Task: estimate the HSE06 result for Si incorporated on the Ti sublattice (Si_Ti) in baddeleyite-type titanium dioxide.
Answer: charge-state transition level (2+/1+) referenced to the VBM 0.39 eV, charge-state transition level (2+/1+) under the CBM 3.45 eV, charge-state transition level (1+/0) referenced to the VBM 0.72 eV and donor ionization energy (1+/0) 3.11 eV

Task: estimate the r2SCAN with HSE06 band edges result for S incorporated on the N sublattice (S_N) in orthorhombic ZnAlON (#26).
Answer: charge-state transition level (1+/0) referenced to the VBM 3.40 eV and donor ionization energy (1+/0) 0.05 eV

Task: estimate the PBE0 result for Al on Si's site next to Hf on Si's site in α-quartz SiO2 (P3221) (remark: the host may rearrange around Al_Si–Hf_Si(+1)).
Answer: charge-state transition level (1+/0) referenced to the VBM 0.49 eV

Q: What does r2SCAN+rVV10 with HSE06 band edges give for Sn incorporated on the In sublattice (Sn_In) in CuPt-ordered InAs0.5P0.5 (at (0, 0, 0), Wyckoff 3a)?
A: The charge-state transition level (1+/0) referenced to the VBM is 0.82 eV and the donor ionization energy (1+/0) is 0.01 eV.

Task: estimate the r2SCAN with HSE06 band edges result for an Ag vacancy defect (Vac_Ag) in tetragonal La2Ag2O2TeSe (#99) (remark: further charges may be stable).
Answer: acceptor ionization energy (0/1-) 0.10 eV and charge-state transition level (0/1-) under the CBM 1.95 eV

Q: What does r2SCAN+rVV10 with HSE06 band edges give for In incorporated on the Cd sublattice (In_Cd) in orthorhombic CdSnAsP (#24)?
A: The charge-state transition level (1+/0) referenced to the VBM is 0.74 eV and the donor ionization energy (1+/0) is 0.01 eV.

Q: What does HSE06 give for Li incorporated on the Hg sublattice (Li_Hg) in cubic ordered Hg0.25Cd0.75S (#215) (remark: further charges may be stable)?
A: The charge-state transition level (1+/1-) referenced to the VBM is 0.27 eV and the charge-state transition level (1+/1-) under the CBM is 1.39 eV.

Q: What does HSE06 give for La incorporated on the Ca sublattice (La_Ca) in tetragonal ordered Sr0.5Ca0.5Se (#129) (remark: further charges may be stable)?
A: The charge-state transition level (1+/0) referenced to the VBM is 2.95 eV and the donor ionization energy (1+/0) is 0.04 eV.

Task: estimate the r2SCAN with HSE06 band edges result for Sm incorporated on the U sublattice (Sm_U) in tetragonal potassium uranate (K2UO4) (#139) (remark: 4f levels left out).
Answer: charge-state transition level (1-/2-) referenced to the VBM 1.54 eV, charge-state transition level (1-/2-) under the CBM 2.38 eV and charge-state transition level (2-/3-) referenced to the VBM 3.23 eV

Q: What does r2SCAN+rVV10 with HSE06 band edges give for a Be vacancy defect (Vac_Be) in tetragonal Cd4BeSe5 (#82) (remark: further charges may be stable)?
A: The charge-state transition level (2+/0) referenced to the VBM is 0.29 eV, the charge-state transition level (2+/0) under the CBM is 1.68 eV, the charge-state transition level (1-/2-) referenced to the VBM is 0.94 eV and the charge-state transition level (1-/2-) under the CBM is 1.03 eV.

Task: estimate the HSE06 result for N incorporated on the O sublattice (N_O) in monoclinic Sr2In2O5 (#12) (4i Wyckoff site with reduced coordinates (0.35, 0, 0.08)).
Answer: charge-state transition level (1+/0) referenced to the VBM 0.42 eV, donor ionization energy (1+/0) 2.61 eV, acceptor ionization energy (0/1-) 1.61 eV and charge-state transition level (0/1-) under the CBM 1.42 eV

Task: estimate the HSE06 result for N incorporated on the O sublattice (N_O) in tetragonal terbium phosphate (TbPO4) (#141) (remark: 4f levels left out).
Answer: charge-state transition level (1+/0) referenced to the VBM 1.38 eV, donor ionization energy (1+/0) 6.50 eV, acceptor ionization energy (0/1-) 2.82 eV and charge-state transition level (0/1-) under the CBM 5.06 eV

Q: What does DD-RSH-CAM give for S on N's site in C12H16CaK2N12O16 (C2/m) (site 4g at 0 0.15 0)?
A: The charge-state transition level (1+/1-) referenced to the VBM is 5.55 eV and the charge-state transition level (1+/1-) under the CBM is 3.23 eV.

Task: estimate the r2SCAN+rVV10 with HSE06 band edges result for N incorporated on the S sublattice (N_S) in tetragonal ordered Mg0.2Cd0.8S (#82) (Wyckoff site 8g, x = 0.1, y = 0.81, z = 0.76) (remark: further charges may be stable).
Answer: acceptor ionization energy (0/1-) 0.81 eV and charge-state transition level (0/1-) under the CBM 1.77 eV

Task: estimate the r2SCAN+rVV10 with HSE06 band edges result for an Y vacancy defect (Vac_Y) in orthorhombic BaY2Te4 (#62) (multiplicity 4, Wyckoff letter c, fractional position 0.06, 0.25, 0.39) (remark: further charges may be stable).
Answer: charge-state transition level (1+/1-) referenced to the VBM 0.37 eV, charge-state transition level (1+/1-) under the CBM 1.04 eV, charge-state transition level (2-/3-) referenced to the VBM 0.67 eV and charge-state transition level (2-/3-) under the CBM 0.74 eV

Task: estimate the HSE06 result for a pair made of Ga incorporated on the Cd sublattice and Ga incorporated on the Cd sublattice (Ga_Cd–Ga_Cd) in cadmium telluride (CdTe).
Answer: charge-state transition level (2+/0) referenced to the VBM 1.33 eV and charge-state transition level (2+/0) under the CBM 0.18 eV

Q: What does r2SCAN+rVV10 with HSE06 band edges give for Pr on Cs's site in Cs3Pr2PmS6 (C2/m) (site 2a at 0 0 0) (remark: further charges may be stable; 4f levels left out)?
A: The charge-state transition level (2+/1+) referenced to the VBM is 2.45 eV and the charge-state transition level (2+/1+) under the CBM is 0.55 eV.

Q: What does r2SCAN with HSE06 band edges give for Tl incorporated on the Pb sublattice (Tl_Pb) in monoclinic lead fluoride sulfate (Pb2(SO4)F2) (#15)?
A: The charge-state transition level (1+/1-) referenced to the VBM is 1.17 eV and the charge-state transition level (1+/1-) under the CBM is 3.88 eV.

Q: What does r2SCAN+rVV10 with HSE06 band edges give for a H interstitial (H_i) in hexagonal W3Se4S2 (#187) (remark: further charges may be stable; The perfect crystal gains by a distortion that a defect or a carrier set off in another calculation, so it is probably unstable at 0 K, and these numbers are for the undistorted form)?
A: The charge-state transition level (1+/1-) referenced to the VBM is 0.97 eV and the charge-state transition level (1+/1-) under the CBM is 0.10 eV.

Q: What does HSE06 give for interstitial H in In3AlN4 (Cm)?
A: The charge-state transition level (1+/0) referenced to the VBM is 1.40 eV and the donor ionization energy (1+/0) is 0.01 eV.

Q: What does r2SCAN with HSE06 band edges give for an O interstitial (O_i) in orthorhombic molybdenum(VI) oxide (MoO3) (#33) (remark: further charges may be stable)?
A: The charge-state transition level (1+/0) referenced to the VBM is 1.82 eV and the donor ionization energy (1+/0) is 1.26 eV.

Q: What does r2SCAN with HSE06 band edges give for N vacancy in CsLiCN2 (P2/c)?
A: The charge-state transition level (1+/0) referenced to the VBM is 3.21 eV, the donor ionization energy (1+/0) is 0.81 eV, the acceptor ionization energy (0/1-) is 3.77 eV and the charge-state transition level (0/1-) under the CBM is 0.25 eV.

Q: What does r2SCAN with HSE06 band edges give for Fe on Ga's site in Sr3Ga2P4 (C2/c)?
A: The charge-state transition level (1+/0) referenced to the VBM is 0.08 eV, the donor ionization energy (1+/0) is 1.69 eV, the acceptor ionization energy (0/1-) is 0.93 eV, the charge-state transition level (0/1-) under the CBM is 0.85 eV, the charge-state transition level (1-/2-) referenced to the VBM is 1.64 eV and the charge-state transition level (1-/2-) under the CBM is 0.14 eV.

Task: estimate the HSE06 result for Sb incorporated on the Te sublattice (Sb_Te) in monoclinic BaW2TeO9 (#4).
Answer: charge-state transition level (1+/1-) referenced to the VBM 1.81 eV and charge-state transition level (1+/1-) under the CBM 2.80 eV